DFT results

Crystal & Space group & Case & Theory & Result & experimental value \\
\hline
lutetium niobate (LuNbO$_4$) & P4/nbm & - & HSE06 & calculated bandgap 5.3 eV & - \\
RbKNaBr$_3$ & P2$_1$/m & - & r2SCAN+rVV10 & V/N 34 A^3/atom & - \\
K$_3$(SeO$_4$)F & I4/mcm & - & r²SCAN & Pugh's ratio B/G 1.68; longitudinal sound velocity v$_L$ 4.35 km/s; transverse elastic wave velocity v$_t$ 2.51 km/s; average speed of sound 2.78 km/s; Θ$_D$ 323 K; κ$_{min}$ 0.79 W m-1 K-1 & - \\
Ca$_2$(AsO$_4$)Cl & Pbcm & - & r²SCAN & convex hull distance ΔE$_{hull}$ 0.0 meV atom⁻¹; atomization energy per atom 5.05 eV atom⁻¹; volumetric mass density 3.42 g/cc & density = 3.42 g/cm³ (spodiosite type, orthorhombic, directly measured density) \\
YAlTeO6 & P-31c & (10-10) surface & r²SCAN & surface energy γ 1.4 J m⁻² & - \\
Rh$_7$Ir$_3$ & C2/m & - & r²SCAN & elastic constant C$_{44}$ 221 GPa; elastic constant C$_{55}$ 152 GPa; elastic constant C$_{66}$ 220 GPa; elastic constant C$_{15}$ 27.1 GPa; elastic constant C$_{25}$ 1.2 GPa; elastic constant C$_{35}$ -29.6 GPa & - \\
Sr$_2$SnGeSe$_5$ & Cmc2$_1$ & - & r2SCAN+rVV10 & D(E$_F$) 0.17 per eV per atom & - \\
V$_{12}$Ni & R$\bar{3}$m & - & r²SCAN & formation enthalpy 0.0 eV atom⁻¹ & - \\
Ra$_2$UPuO$_6$ & Fm$\bar{3}$m & - & r2SCAN+U & convex hull distance ΔE$_{hull}$ 0.0 meV atom⁻¹; volumetric mass density 9.56 g/cc & - \\
Mg$_4$RuIrSi$_2$ & P$\bar{6}$m2 & - & r²SCAN & average volume of magnesium atoms by Bader partitioning 6.4 Å3; average volume of ruthenium atoms by Bader partitioning 34.7 Å3; average volume of iridium atoms by Bader partitioning 36.9 Å3; average volume of silicon atoms by Bader partitioning 18.5 Å3 & - \\
Cs5Sb2Br12 & C2/m & - & r2SCAN+rVV10 & total DOS at the Fermi energy calculated with SOC 0.35 per eV per atom & - \\
CsMgMoF$_6$ & Imma & - & r2SCAN+U shifted to the HSE06 gap & E$_{onset}$ (direct absorption, α = 1/μm) 4.88 eV; calculated absorption onset energy minus bandgap 0.95 eV; E$_{onset}$ (direct absorption, α = 10/μm) 7.92 eV; absorption coefficient at 589 nm from direct transitions 0.00 per μm; limiting efficiency of a 0.5-micrometre-thick solar cell based on the direct absorption spectrum 0.0 % & - \\